DFT results

With r2SCAN+rVV10, we obtain for Sn5TeSe5 (C2/m) an average interband ε₂ between 800 and 2500 nm of 15.

Calculations on Nb5CrRu4 (P4/mmm) with DFT-r2SCAN yield an average interband ε₂ between 800 and 2500 nm of 52.

With DFT-r2SCAN, we obtain for Ti6MoRu5 (Immm) an average interband ε₂ between 800 and 2500 nm of 17.

With DFT-r2SCAN, we obtain for shandite-type Ni3Pb2Se2 (R-3m) an average interband ε₂ between 800 and 2500 nm of 29.

Calculations on BaCu4Sb2 (R-3m) with DFT-r2SCAN yield an average interband ε₂ between 800 and 2500 nm of 10.

With DFT-r2SCAN, we obtain for Ba3Ga2Si4 (C2/m) an average interband ε₂ between 800 and 2500 nm of 19.

Calculations on Y3AuGe3 (C2/m) with DFT-r2SCAN yield an average interband ε₂ between 800 and 2500 nm of 33.

With DFT-r2SCAN, we obtain for Hf6WSb2 (P-62m) an average interband ε₂ between 800 and 2500 nm of 41.